PET-OMat-S (machine-learned potential) gives Cs2MnFeS4 (No. 44) (remark: not the ground state) a volume of the conventional unit cell (Z = 2) of 473.3 Å³.